Computed values

With r2SCAN+rVV10, we obtain for K3NaAg2Sb2 (Pm) a unit-cell volume of 252.3 Å³ and a number of formula units Z of 1. With PET-OMat-S (machine-learned potential), we obtain for cubic ordered Hf₀.₅Zr₀.₅Fe₂ (#216) a volume of the unit cell of 341.6 Å³, a number of atoms in the cell of 24 and a volume per atom of 14.23 Å³.